{"compound": "Br2PdPo", "space_group": "P21/m", "method": "r2SCAN+rVV10", "E_vac − E_CBM (monolayer) [eV]": 5.50, "monolayer thickness excluding van der Waals radii [Å]": 6.91, "center-to-center distance between adjacent layers in the bulk [Å]": 7.93, "shortest interlayer contact [Å]": 3.65}
{"compound": "C28H22Cd3O20P4", "space_group": "P-1", "method": "r2SCAN+rVV10", "E_vac − E_CBM (monolayer) [eV]": 2.52, "monolayer thickness excluding van der Waals radii [Å]": 18.86, "center-to-center distance between adjacent layers in the bulk [Å]": 18.37, "shortest interlayer contact [Å]": 1.55}
{"compound": "Cl8HgMn3", "space_group": "R-3m", "method": "r2SCAN+U+rVV10", "E_vac − E_CBM (monolayer) [eV]": 4.81, "net magnetisation M of the isolated layer [μB per formula unit]": 15, "monolayer thickness excluding van der Waals radii [Å]": 2.85, "relaxation strain of the exfoliated layer [%]": -0.2, "center-to-center distance between adjacent layers in the bulk [Å]": 5.81, "shortest interlayer contact [Å]": 3.63}
{"compound": "GaSbS3", "space_group": "Pnma", "method": "r2SCAN+rVV10", "E_vac − E_CBM (monolayer) [eV]": 3.72, "monolayer thickness excluding van der Waals radii [Å]": 4.69, "center-to-center distance between adjacent layers in the bulk [Å]": 6.51, "shortest interlayer contact [Å]": 3.51}